{"formula": "tetragonal InAgGeS4", "sg": "I-4, tetragonal", "xc": "r²SCAN and r²SCAN+rVV10", "remark": "signs depend on the cell's orientation", "Pockels coefficient (r41) [pm/V]": 4.80, "Pockels coefficient (r63) [pm/V]": 3.14, "Pockels coefficient (r51) [pm/V]": -1.96, "Pockels coefficient (r13) [pm/V]": -1.79}